DFT results

formula	symmetry	theory	remark	result
orthorhombic AgInTeS$_4$	Imma, No. 74	r2SCAN with spin–orbit coupling	The undoped crystal's own electrons and holes change the coefficient by 10 μV/K or more up to 10¹⁸ per cm³ at 600 K and up to 10¹⁹ at 900 K, and the second set's often at heavier doping and lower temperature too. Those values, of which some even have their sign reversed, hang on the gap, and on giving electrons and holes the same relaxation time. r2SCAN usually makes a gap too narrow. HSE06 gives these bands a gap of 1.16 eV	ratio of electrical conductivity to relaxation time at 600 K without doping 0.0066 ×10¹⁸ per Ω m s; ratio of electrical conductivity to relaxation time at 900 K without doping 0.15 ×10¹⁸ per Ω m s
cubic Mg$_6$Bi$_2$AsN	Fm-3m, No. 225	HSE06 with spin–orbit coupling	-	ratio of electrical conductivity to relaxation time at 300 K without doping 0.00050 ×10¹⁸ per Ω m s; ratio of electrical conductivity to relaxation time at 600 K without doping 0.052 ×10¹⁸ per Ω m s; ratio of electrical conductivity to relaxation time at 900 K without doping 0.33 ×10¹⁸ per Ω m s